DFT results

We ran r²SCAN on Co2Sb3 (R-3c) and found that its conventional cell volume (hexagonal axes, Z = 6) is 573.3 Å³ and its volume per atom is 19.11 Å³. We ran r²SCANh on NbCu3Po4 (P-43m) and found that its unit cell volume (8 atoms) is 227.7 Å³. We ran GGA-PBE on KCuBi2O6 (R32) and found that its cell volume V (hexagonal axes) is 432.6 Å³, its number of formula units Z is 3 and its volume per atom is 14.42 Å³. When Li18Si5Ge3 (P3m1) is calculated with GGA-PBE, the unit cell volume (26 atoms) is 399.2 Å³. When Y3Rh2In (P4/mmm) is calculated with r²SCAN, the volume of the conventional unit cell is 133.1 Å³, the number of atoms in the cell is 6 and the volume per atom is 22.19 Å³. We ran GGA-PBEsol on Zr4In2CN (P-3m1) and found that its unit-cell volume is 140.1 Å³, its number of atoms in the cell is 8 and its volume per atom is 17.52 Å³. When ScTi2Ir2 (I4/mmm) is calculated with r²SCAN, the unit cell volume is 184.1 Å³ and the number of formula units Z is 2. We ran PBE+D3 on HgSnCO (R3m) and found that its unit cell volume (hexagonal axes, 12 atoms) is 204.8 Å³ and its volume per atom is 17.07 Å³. We ran HSE12s+SOC on CaZrGa (P4/nmm) and found that its unit cell volume (6 atoms) is 158.2 Å³. When Ca2AuSb (Fm-3m) is calculated with GGA-PBE, the unit-cell volume is 426.4 Å³, the number of atoms in the cell is 16 and the volume per atom is 26.65 Å³. When Ni2B (I4/mcm) is calculated with GGA-PBE, the conventional cell volume is 105.3 Å³ and the number of formula units Z is 4. When Zr16Cd5Ga5N8 (P-6m2) is calculated with r²SCAN, the unit cell volume is 574.6 Å³ and the number of atoms in the cell is 34.